Calculated properties

tetragonal Ge4PtRh [P4/mmm] / DFT (r2SCAN) / magnetic moment 0.00 μB/formula unit
trigonal Cs2GeLi2 [P-3m1] / DFT (r2SCAN) / magnetic moment per formula unit 0.00 μB
tetragonal Ge3NbTi4 [I4/mcm] / DFT (r2SCAN) / net moment 0.00 μB/formula unit
cubic CaMg2Y [Fm-3m] / DFT (r2SCAN) / total spin moment 0.00 μB/formula unit
tetragonal AlInNa2S4 [I-4] / r2SCAN+rVV10 / magnetic moment 0.00 μB per formula unit
FeB4N4 [R-3m] / DFT (r2SCAN) (remark: the magnetic order is undecided) / net moment 3.0 μB/formula unit
hexagonal Cu5NaS3 [P6322] / DFT (r2SCAN) / net magnetic moment 0.00 μB per formula unit
FeGa [Pm-3m] / DFT (PBEsol) / net magnetic moment 0.70 μB/formula unit
monoclinic LaMoO6SrTi [Pc] / hybrid DFT (HSE06) / total magnetic moment per formula unit 0.00 μB
cattierite (cobalt disulphide) / OFR2 / magnetic moment 1.00 μB per formula unit
Ni4P2O9 [Pnma] / DFT (PBEsol) (remark: another spin order may be lower) / net magnetic moment 5.98 μB per formula unit
monoclinic CaFeN2Sr [C2/m] / DFT (r2SCAN) / magnetic moment 0.00 μB/formula unit